Simulation summary

Task: estimate the r²SCAN result for monoclinic Ba2PaPuO6 (#14).
Answer: saturation magnetisation μ_0M_s 0.34 T

Q: What does r²SCAN give for cubic Mn4C (#221)?
A: The saturation magnetisation μ_0M_s is 1.00 T and the degree of spin polarisation at the Fermi energy is 22 %.

Q: What does r²SCAN+U give for trigonal KNiFeF6 (#149)?
A: The saturation magnetisation μ_0M_s is 0.25 T.

Task: estimate the r²SCAN+rVV10 result for triclinic C26H24CuF2N4O8 (#2).
Answer: saturation magnetisation μ_0M_s 0.019 T

Q: What does r²SCAN give for Na2Cu2CrS4 (Cm)?
A: The saturation magnetisation μ_0M_s is 0.18 T and the degree of spin polarisation at the Fermi energy is 68 %.

Task: estimate the r²SCAN result for BaRu2Xe5F22 (Fmmm).
Answer: saturation magnetisation μ_0M_s 0.12 T

Q: What does r²SCAN give for monoclinic Sr3Ce2PuN6 (#12)?
A: The saturation magnetisation μ_0M_s is 0.23 T.

Q: What does r²SCAN give for rhombohedral CaSc2Co9 (#166)?
A: The saturation magnetisation μ_0M_s is 0.93 T and the degree of spin polarisation at the Fermi energy is -58 %.